Computed values

SrAg2PdF6 in P21/c
functional: r²SCAN
m_h* (21° from a): 2.2 m₀
effective mass of holes in a direction inclined at 10° to [101]: 7.5 m₀
b-axis hole effective mass: 19 m₀

MgS in #160
functional: r²SCAN
m_h* (ab plane): 3.3 m₀
c-axis hole effective mass: 0.80 m₀